{"compound": "cubic ordered Ge0.125Si0.875", "space_group": "P-43m", "method": "DFT (r2SCAN)", "conventional cell volume (8 atoms) [Å³]": 163.5}
{"compound": "triclinic Co3Ni2Pt", "space_group": "P-1", "method": "DFT (r2SCAN)", "unit-cell volume (Z = 2) [Å³]": 138.6}
{"compound": "orthorhombic FeMoF6", "space_group": "Pmn2_1", "method": "r2SCAN+U", "unit cell volume (48 atoms) [Å³]": 762.2}
{"compound": "orthorhombic Cs2PdAs2", "space_group": "Cmcm", "method": "r2SCAN+rVV10", "cell volume [Å³]": 662.8, "number of formula units Z": 4, "volume per atom [Å³]": 33.14}
{"compound": "orthorhombic Ba2MnS3", "space_group": "Cmcm", "method": "r2SCAN+rVV10", "cell volume [Å³]": 700.6, "number of atoms in the cell": 24}
{"compound": "orthorhombic ordered Ge0.75Sn0.25", "space_group": "Cmmm", "method": "DFT-PBEsol", "cell volume (8 atoms) [Å³]": 169.1}
{"compound": "Mg2Pd2Si", "space_group": "C2/c", "method": "DFT (r2SCAN)", "conventional cell volume (20 atoms) [Å³]": 335.0}
{"compound": "orthorhombic Rb2IBrF2", "space_group": "Cmcm", "method": "DFT (r2SCAN)", "unit cell volume (Z = 4) [Å³]": 682.5, "volume per atom [Å³]": 28.44}
{"compound": "monoclinic MnSnVO6", "space_group": "P2/c", "method": "r2SCAN+U+rVV10", "unit cell volume [Å³]": 375.1, "number of formula units Z": 4}
{"compound": "monoclinic Pb2MnF6", "space_group": "C2/m", "method": "DFT (r2SCAN)", "volume of the unit cell [Å³]": 267.7, "number of formula units Z": 2}
{"compound": "CdI2-type MgI2", "method": "r2SCAN+D3(BJ)", "volume of the conventional unit cell [Å³]": 102.7, "number of formula units Z": 1}
{"compound": "hexagonal LaLiGa", "space_group": "P6_3/mmc", "method": "DFT (r2SCAN)", "unit cell volume (6 atoms) [Å³]": 141.5}